Q: What does r2SCAN+U give for ZnMnO(PO4) (space group C2/c, monoclinic) (remark: without LO-TO splitting)?
A: The highest phonon wavenumber at q = 0 (without LO–TO splitting) is 1074 cm⁻¹.

Task: estimate the r2SCAN and r2SCAN+rVV10 result for MgCd2Se2S (space group Cmc21, orthorhombic) (remark: signs depend on the cell's orientation).
Answer: ionic contribution to the Pockels coefficient r33 -0.67 pm/V, ionic contribution to the Pockels coefficient r42 0.41 pm/V, ionic contribution to the Pockels coefficient r23 0.37 pm/V, ionic contribution to the Pockels coefficient r13 0.35 pm/V and ionic contribution to the Pockels coefficient r51 0.25 pm/V

Q: What does r2SCAN+rVV10 with HSE06 band edges give for the tetragonal HfO2 (100)/cubic InP (110) heterojunction?
A: The hole barrier from HfO2 into InP is -2.95 eV and the electron barrier from InP into HfO2 is 1.97 eV.

Task: estimate the r2SCAN meta-GGA result for HfTiFeRu (space group P4mm, tetragonal).
Answer: theoretical bandgap energy 0.00 eV

Q: What does r2SCAN+rVV10 give for NaAgCeCl6 (space group P-31c, trigonal)?
A: The chlorine electric field gradient (EFG) asymmetry parameter is 0.30, the Cl quadrupolar coupling constant C_Q (absolute value) is 9.87 MHz and the highest nuclear quadrupole resonance frequency of chlorine is 5.01 MHz.

Q: What does r2SCAN+U+rVV10 give for Ni(NH3)4(NO2)2 (space group C2/m, monoclinic)?
A: The main component V_zz of the EFG tensor at Ni is 4.33 ×10²¹ V/m², the nickel electric field gradient (EFG) asymmetry parameter is 0.04, the Ni quadrupolar coupling constant C_Q (absolute value) is 17.0 MHz and the highest nuclear quadrupole resonance frequency of nickel is 8.48 MHz.

Q: What does r2SCAN+rVV10 give for KSn2Cl5 (space group I4/mcm, tetragonal)?
A: The m_e* is 0.56 m_e.

Q: What does r2SCAN+rVV10 give for Na2CoO2 (space group R-3m, rhombohedral)?
A: The density of states N(E) averaged over approximately E_F ± 0.2 eV is 0.606 states/eV per atom, the spin polarization ratio near the Fermi energy is -85.31 % and the maximum spin magnetic moment on a single atom is 2.883 μB.

Q: What does r2SCAN meta-GGA give for Ba8PdPtAu2 (space group P2/m, monoclinic)?
A: The ΔE_f is -0.58 eV atom⁻¹.

Q: What does r2SCAN+U give for InUCl5 (space group C2/c, monoclinic)?
A: The mean Bader charge on indium atoms is 0.86 e, the mean Bader charge on uranium atoms is 2.43 e and the mean Bader charge on chlorine atoms is -0.66 e.

Task: estimate the r2SCAN meta-GGA result for LaYPd4Sn2 (space group P-6m2, hexagonal).
Answer: C11 176 GPa, C12 88.6 GPa, C13 71.7 GPa, C33 130 GPa and C44 35.5 GPa

Q: What does r2SCAN meta-GGA give for CaCu6O8 (space group Fm-3m, cubic) (remark: the magnetic order is undecided)?
A: The total magnetic moment per atom is 0.13 μ_B/atom.